Calculated properties

Q: What does DFT (r2SCAN) give for SrHfTeO6 (P-31c, #163) (at 600 K)?
A: The phononic part of the thermal conductivity for heat flow along the crystallographic a axis is 3.4 W/mK, the lattice thermal conductivity along the b axis is 3.4 W/mK and the lattice thermal conductivity κ_l in the c direction is 1.7 W/mK.